According to HSE06, Pb2 S6 Sn3 Zn1 (C2/m) has a mean electron effective mass of 0.17 electron masses.

According to r2SCAN, MgIn2Se2Te2 (C2) has a mean electron effective mass of 0.19 electron masses.

At the r²SCAN+rVV10 level, ordered AgSn0.5Ge0.5Br3 (R3) shows a mean electron effective mass of 0.85 electron masses.

At the r²SCAN+U level, AlCrNbO6 (P42nm) shows a mean electron effective mass of 5.90 electron masses.

According to r2SCAN, Gd5 I3 O10 Te2 (C2/m) has a mean electron effective mass of 1.60 electron masses.

At the r²SCAN+rVV10 level, Cs1 S2 Ti1 (Ama2) shows a mean electron effective mass of 1.90 electron masses.

At the r2SCAN level, LiSbS2 (C2/c) shows a mean electron effective mass of 0.28 electron masses.

According to r2SCAN, Na2 O4 Pu1 (Pbam) has a mean electron effective mass of 3.20 electron masses.